Simulation summary

Formula & Symmetry & Case & Functional & Remark & Result \\
\hline
TiFeGe & I4/mmm & - & DFT (r2SCAN) & - & interband ε2 (0.5 eV) 43; interband ε2 (0.75 eV) 39; interband ε2 (1 eV) 33; interband ε2 (1.25 eV) 29; interband ε2 (1.5 eV) 23; interband ε2 (2 eV) 20 \\
orthorhombic intermetallic MnFeRu₂ & Pmm2, no. 25 & - & DFT (r2SCAN) & - & density 9.97 g/cm³; energy above competing phases 35 meV/atom; cohesive energy 5.15 eV/atom; states at Fermi level 0.68 per eV per atom \\
trigonal thallium nickel plutonium fluoride (TlNiPuF₆) & P3̄1c, no. 163 & - & r2SCAN+U shifted to the HSE06 gap & - & onset of direct absorption at 1 per μm 4.69 eV; computed onset above band gap 0.83 eV; onset of direct absorption at 10 per μm 7.22 eV; direct absorption at 589 nm 0.00 per μm; efficiency of an ideal solar cell 0.5 μm thick by direct absorption 0.0 % \\
HZO & P2₁/c, no. 14 & - & hybrid DFT (HSE06) & - & net magnetic moment 0.00 μB per atom \\
cubic calcium hafnium fluoride (CaHfF₆) & Fm3̄m, no. 225 & - & DFT (r2SCAN) & - & energy above hull 26 meV/atom; cohesive energy 5.85 eV/atom; density 3.59 g/cm³; formation energy with spin-orbit coupling -4.136 eV/atom \\
rhombohedral gallium telluride & R3̄m, no. 166 & at T = 600 K & r2SCAN+rVV10 & - & frequency below which heat is carried in 100 nm grains (50%) 49 cm-1; frequency below which heat is carried in 100 nm grains (90%) 83 cm-1 \\
tetragonal HgVC₄N₄S₄ & I4̄, no. 82 & - & MACE-MPA-0 (machine-learned potential) & doubtful: it relaxed to a cell whose proportions differ from the given one's by over 8% & volume 23.4 Å³ per atom \\
rhombohedral AsP₃ & R3m, no. 160 & - & hybrid DFT (HSE06) & - & computed band gap 0.67 eV \\